Nd3FeSn (space group Pm-3m); r2SCAN meta-GGA (remark: doubtful); unit cell volume (5 atoms): 135.5 Å³; volume per atom: 27.11 Å³
LaSbTe3 (space group R3m); optB86b-vdW; unit cell volume (hexagonal axes, 15 atoms): 529.5 Å³
NiAs-type ScTe; r2SCAN meta-GGA; unit cell volume (Z = 2): 103.2 Å³; volume per atom: 25.81 Å³
Fe1 Ga1 Mn2 (space group P4/mmm, no. 123); MS-B86bl; unit cell volume: 49.08 Å³; number of formula units Z: 1; volume per atom: 12.27 Å³
Ce3 Ge2 Ni1 (space group Pnma, no. 62); r2SCAN meta-GGA; unit cell volume (Z = 4): 589.0 Å³
La2 O5 Pd2 (space group P4₂/m, no. 84); DFT (PBE); unit cell volume (Z = 2): 257.8 Å³; volume per atom: 14.32 Å³
Br1 Sb1 Te3 Zn5 (space group P1, no. 1); r²SCAN+rVV10; unit cell volume: 280.9 Å³; number of formula units Z: 1
N2 Sc1 Y1 (space group C2/m, no. 12); PET-OMAD-S (machine-learned potential); unit cell volume (24 atoms): 306.1 Å³; volume per atom: 12.75 Å³